Simulation summary

- LiCoNbSe4 (space group R3m): r2SCAN unit-cell volume (hexagonal axes) 399.4 Å³, number of formula units Z 3
- NaNbN2 (space group R-3m): PET-MAD-S 1.6 (machine-learned potential) cell volume (hexagonal axes) 142.6 Å³, number of formula units Z 3
- PdPtNi2Si4 (space group Pm): PBEsol cell volume V 106.8 Å³, number of atoms in the cell 8
- cubic LiLuCd2 (space group Fm-3m): r2SCAN volume of the conventional unit cell 342.9 Å³, number of atoms in the cell 16
- tetragonal TiOsP (space group P4/nmm): r²SCAN+rVV10 volume of the unit cell (6 atoms) 86.88 Å³
- hexagonal SnSbF (space group P-6m2): WC volume of the conventional unit cell 61.35 Å³, number of atoms in the cell 3
- In4P3As (space group P-4m2): GFN1-xTB (tight binding) unit cell volume (8 atoms) 215.5 Å³
- monoclinic Au2Rh2Ge2Se7S (space group Cm): MACE-MPA-0 (machine-learned potential) volume of the conventional unit cell (28 atoms) 610.7 Å³
- cubic ThRhAs (space group F-43m): HSE06 volume of the conventional unit cell (12 atoms) 270.1 Å³, volume per atom 22.51 Å³
- rhombohedral Fe4Be23B4 (space group R-3m): r2SCAN cell volume (hexagonal axes, Z = 3) 702.1 Å³
- trigonal LaFeIrO6 (space group P312): r²SCAN+U unit-cell volume (Z = 1) 120.4 Å³, volume per atom 13.38 Å³
- tetragonal Mn6GaSn (space group P4/mmm): PBEsol (remark: not the ground state; doubtful: the cells may be in different spin or electronic states, so their differences needn't come from the stated change) volume of the unit cell (Z = 1) 101.8 Å³, volume per atom 12.72 Å³